Calculated properties

We ran r2SCAN on VWC [P3m1] and found that its interband ε2 (3 eV) is 20 and its interband ε2 (5 eV) is 12.

When the (101) stannite-type CuZn2InSe4 surface (outermost layer half a plane of Cu, subsurface Se, from the bulk band edges) is calculated with HSE06, the surface ionization energy is 5.85 eV.

We ran HSE06 on O on P's site next to interstitial H in zinc-blende GaP [F-43m] and found that its transition level above valence band (+2/0) is 0.59 eV and its transition level below conduction band (+2/0) is 1.65 eV.

We ran r2SCAN on TbNiAl2 intermetallic [Cmcm] and found that its states at the Fermi level is 0.40 per eV per atom.

When Cd4SSeTe2 [Cm] is calculated with r²SCAN+D3(BJ)-ATM, the formation energy is -0.63 eV per atom.

When InSiTe [R-3m] is calculated with r²SCAN+rVV10 and r²SCAN, the electron Frohlich coupling is 0.149, the electron polaron binding is 3.0 meV, the electron polaron mass is 0.14 m_e, the hole Frohlich coupling is 0.260, the hole polaron binding is 5.2 meV and the hole polaron mass is 0.25 m_e.

We ran r²SCAN+rVV10 on Sb(0001) on LaPO4(010) (monazite structure) (remark: this method failed a lab check: a work of adhesion's change between two substrates) and found that its work of separation is 0.26 J/m², its work of adhesion (at most twice the metal's surface energy) is 0.26 J/m² and its contact angle is 99 degrees.

When Al–Sn–In–Ga–O glass (13.2 at.% Al, 11.7 at.% Sn, 7.5 at.% In, 5.3 at.% Ga and 62.3 at.% O) is calculated with r²SCAN+rVV10 (remark: a learned potential made the glass), the mean Born charge (Al) is 2.86 e, the mean Born charge (Ga) is 3.00 e, the mean Born charge (In) is 3.23 e, the mean Born charge (O) is -1.99 e and the mean Born charge (Sn) is 3.95 e.

When CaTiMo(AsO4)3 [R3c] is calculated with r²SCAN+U, the bulk modulus is 111 GPa.

We ran r2SCAN on calcium iron nitride (CaFeN4) [P-1] and found that its density is 3.67 g/cm³ and its cohesive energy is 4.52 eV/atom.

We ran PBEsol on Ta5Rh intermetallic [P4/mmm] (+2% biaxial strain in the (001) plane) and found that its lowest optical phonon at the zone centre (negative if imaginary) is 67.89 cm⁻¹.

When tantalum vanadium telluride (TaV3Te8) [P-6m2] is calculated with r²SCAN+rVV10 (remark: the magnetic order is undecided), the largest atomic moment is 1.29 μB, the magnetisation is 0.07 T, the size of the spin polarisation at Fermi level is 10 % and the lead of parallel spins over the best other order is -2 meV per magnetic atom.

We ran HSE06 on the (001) surface plane of bismuth indium sulfide (BiInS3) [Pnma] (6.5 Å film) and found that its surface energy is 0.08 J/m².

We ran HSE06+SOC on negative charge carriers (e⁻) in sillimanite (Al2SiO5) and found that its Seebeck coefficient at 900 K (doping 1e+18 per cm³) is -526 μV/K, its Seebeck coefficient at 900 K (doping 1e+19 per cm³) is -330 μV/K and its Seebeck coefficient at 900 K (doping 1e+20 per cm³) is -149 μV/K.

When Au2Ga2S3Se [C2] is calculated with PET-OMAD-S (machine-learned potential), the lowest optical phonon at the zone centre (negative if imaginary) is -25.15 cm⁻¹.

We ran r²SCAN+U on Cs2V4O9 [P42/m] (at 300 K) and found that its lattice thermal conductivity within one 100 nm grain (a) is 1.6 W/(m K), its lattice thermal conductivity within one 100 nm grain (b) is 1.6 W/(m K) and its lattice thermal conductivity within one 100 nm grain (c) is 0.59 W/(m K).

When the (20-1) surface plane of strontium calcium nitride (SrCa2N2) [C2/m] is calculated with r2SCAN, the surface ionization energy is 2.18 eV.

When MgMnGa2 intermetallic [P4/mmm] is calculated with r2SCAN, the volume is 16.2 Å³ per atom.

When vanadium chromium zinc carbide (V2Cr4Zn3C3) [C2/c] is calculated with r2SCAN, the states at the Fermi level is 0.53 per eV per atom.

We ran r2SCAN on LaMgCd2 intermetallic [Fm-3m] and found that its absorption of a small sphere in water (400 to 700 nm) is 18 μm²/μm³ and its absorption of a small sphere in water (700 to 1350 nm) is 3.9 μm²/μm³.

When LaMgPt4 [F-43m] is calculated with PBEsol+SOC, the superconducting gap is 0.11 meV, the London penetration depth is 65 nm, the coherence length is 500 nm, the Sommerfeld coefficient with phonon enhancement is 12 mJ/(K² mol of formula units), the states of both spins at Fermi level is 0.56 per eV per atom and the plasma energy is 3.7 eV.

When negative charge carriers (e⁻) in strontium platinum phosphide (SrPt4P6) [C2/c] is calculated with r²SCAN+SOC (remark: The undoped crystal's own electrons and holes change the coefficient by 10 μV/K or more up to 10¹⁸ per cm³ at 600 K and up to 10¹⁹ at 900 K, and the second set's often at heavier doping and lower temperature too. Those values hang on the gap, and on giving electrons and holes the same relaxation time. r2SCAN usually makes a gap too narrow. HSE06 gives these bands a gap of 0.84 eV), the highest power factor over relaxation time (300 K) is 5.8 ×10¹⁰ W/(m K² s), the highest power factor over relaxation time (600 K) is 18 ×10¹⁰ W/(m K² s) and the highest power factor over relaxation time (900 K) is 32 ×10¹⁰ W/(m K² s).

We ran r2SCAN on BaPt5 intermetallic [P6/mmm] and found that its shear modulus is 67 GPa and its Young's modulus is 177 GPa.

When Cu3TaS4 [P-43m] is calculated with HSE06, the computed smallest direct gap is 2.104 eV.